Compound; Space group; Functional; Density of states N(E) averaged over approximately EF ± 0.4 eV [states/eV per atom]
Hf3TaSe7Te; P3m1; rev-vdW-DF2; 0.273